r2SCAN, quasi-harmonic to first order gives MnAl2Ge (Cmcm) a mean linear thermal expansion coefficient at 300 K from r2SCAN of 17.25 ppm/°C, a r²SCAN mean coefficient of linear thermal expansion (CLTE) between 300 and 1000 K of 18.9 ppm/°C, a mode-averaged Grüneisen parameter at 300 K calculated with the r²SCAN functional of 1.88 and a thermal pressure coefficient αK_T at 300 K calculated with r²SCAN of 4.67 MPa/K.